{"formula": "orthorhombic MgNiGaO₄", "sg": "Imma", "case": "+1% equibiaxial strain in (100), other strain components zero", "xc": "PBEsol+DMFT", "Sommerfeld constant [mJ/(mol K²)]": 26.852}
{"formula": "SrMn2F6", "sg": "C2/m", "xc": "r2SCAN+U", "phonon contribution to the entropy (T = 50 K) [J/(mol K)]": 27.0, "phonon contribution to the entropy (T = 100 K) [J/(mol K)]": 81.0, "phonon contribution to the entropy (T = 200 K) [J/(mol K)]": 181.8, "phonon contribution to the entropy (T = 298 K) [J/(mol K)]": 256.5, "phonon contribution to the entropy (T = 600 K) [J/(mol K)]": 404.1, "phonon contribution to the entropy (T = 1000 K) [J/(mol K)]": 516.6}